{"compound": "monoclinic Na2MnRuO6", "space_group": "P21/c", "method": "r2SCAN+U", "EFG tensor eigenvalue Vzz for Na [×10²¹ V/m²]": 0.67, "sodium electric field gradient (EFG) asymmetry parameter": 0.98, "magnitude of the Na quadrupole coupling constant [MHz]": 1.67, "frequency of the uppermost Na NQR line [MHz]": 0.961, "EFG tensor eigenvalue Vzz for Mn [×10²¹ V/m²]": -0.15, "manganese electric field gradient (EFG) asymmetry parameter": 0.72}